[r2SCAN] rhombohedral copper indium gallium oxide CuInGaO4 (R3m): total magnetic moment per atom = 0.15 Bohr magnetons per atom
[r2SCAN] monoclinic intermetallic Mn2AgAu6 (C2/m): total magnetic moment per atom = 0.00 Bohr magnetons per atom
[r2SCAN+U] orthorhombic MnCuO3F (Imma): total magnetic moment per atom = 0.00 Bohr magnetons per atom
[r2SCAN+U+rVV10] Nb3MoO8 (Cm): total magnetic moment per atom = 0.00 Bohr magnetons per atom